## Hf3C2O in P-3m1
r²SCAN+D3(BJ)-ATM results
unit cell volume: 73.77 Å³
number of formula units Z: 1

## RbLaCuO3 in Imm2
PW91 results
unit cell volume: 191.9 Å³
number of formula units Z: 2